Calculated properties

Task: estimate the r2SCAN meta-GGA result for CaRhIr2Al4 in R-3m.
Answer: color coordinate L* 79, CIELAB a* -4, b* value 8 and C* (CIELAB color) 9